First-principles data

calcio-olivine (Ca2SiO4), (0 1 0)-oriented surface, against: SiC by band alignment (HSE06, as a correction to r2SCAN) (remark: about 0.4 eV less on a face of like energy) -> barrier for electrons from cubic SiC by HSE06 4.34 eV